Simulation summary

Task: estimate the r2SCAN shifted to the HSE06 gap with spin–orbit coupling result for YBiO₃ in R3c.
Answer: refractive index at long wavelengths 2.21, electronic permittivity 4.90, refractive index at 589 nm 2.30, birefringence at long wavelengths 0.036, birefringence at 589 nm 0.049 and Abbe number 18

Task: estimate the r2SCAN shifted to the HSE06 gap result for PbAuAsO₄ in P2/c.
Answer: refractive index at long wavelengths 2.07, electronic permittivity 4.29, refractive index at 589 nm 2.15, birefringence at long wavelengths 0.249, birefringence at 589 nm 0.323 and onset of direct absorption at 1 per μm 3.20 eV

Task: estimate the r2SCAN shifted to the HSE06 gap with spin–orbit coupling result for BiZnF₅ in C2/c.
Answer: refractive index at long wavelengths 1.64, electronic permittivity 2.69, refractive index at 589 nm 1.67, birefringence at long wavelengths 0.028, birefringence at 589 nm 0.026 and Abbe number 29

Q: What does r2SCAN shifted to the HSE06 gap give for Cs2Ga3(As3O10)(AsO4)2 in C2/c?
A: The refractive index at long wavelengths is 1.69, the electronic permittivity is 2.86, the refractive index at 589 nm is 1.71, the birefringence at long wavelengths is 0.028, the birefringence at 589 nm is 0.029 and the Abbe number is 49.

Q: What does r2SCAN+rVV10 shifted to the HSE06 gap give for Fr₄AgBr₃ in Cmmm?
A: The refractive index at long wavelengths is 1.85, the electronic permittivity is 3.42, the refractive index at 589 nm is 2.03, the birefringence at long wavelengths is 0.016, the birefringence at 589 nm is 0.091 and the onset of direct absorption at 1 per μm is 2.64 eV.

Task: estimate the r2SCAN+U shifted to the HSE06 gap result for SrLaMo₂O₈ in I4̄.
Answer: refractive index at long wavelengths 2.16, electronic permittivity 4.65, refractive index at 589 nm 2.07, birefringence at long wavelengths 0.063, birefringence at 589 nm 0.168 and onset of direct absorption at 1 per μm 1.57 eV

Q: What does r2SCAN shifted to the HSE06 gap give for KNaEuNbO5 in P4/nmm?
A: The refractive index at long wavelengths is 1.82, the electronic permittivity is 3.33, the refractive index at 589 nm is 1.86, the birefringence at long wavelengths is 0.027, the birefringence at 589 nm is 0.034 and the Abbe number is 34.

Task: estimate the r2SCAN shifted to the HSE06 gap result for PdHfF₆ in P3̄1c.
Answer: refractive index at long wavelengths 1.57, electronic permittivity 2.47, refractive index at 589 nm 1.59, birefringence at long wavelengths 0.028, birefringence at 589 nm 0.031 and Abbe number 46

Task: estimate the r2SCAN shifted to the HSE06 gap result for NaSrCrH₆ in F4̄3m.
Answer: refractive index at long wavelengths 1.79, electronic permittivity 3.20, refractive index at 589 nm 1.83, Abbe number 31, onset of direct absorption at 1 per μm 5.24 eV and calculated onset above band gap 0.42 eV

Task: estimate the r2SCAN shifted to the HSE06 gap with spin–orbit coupling result for Bi4In2S9 in P-3c1.
Answer: refractive index at long wavelengths 3.40, electronic permittivity 11.5, refractive index at 589 nm 4.38, birefringence at long wavelengths 0.067, birefringence at 589 nm 0.177 and onset of direct absorption at 1 per μm 1.62 eV

Task: estimate the r2SCAN+U shifted to the HSE06 gap result for CoNb2O6 in Pbcn.
Answer: refractive index at long wavelengths 2.28, electronic permittivity 5.22, refractive index at 589 nm 2.37, birefringence at long wavelengths 0.100, birefringence at 589 nm 0.110 and Abbe number 21

Task: estimate the r2SCAN shifted to the HSE06 gap result for SrPu(BO₃)₂ in R3̄.
Answer: refractive index at long wavelengths 1.80, electronic permittivity 3.23, refractive index at 589 nm 1.83, birefringence at long wavelengths 0.072, birefringence at 589 nm 0.085 and Abbe number 28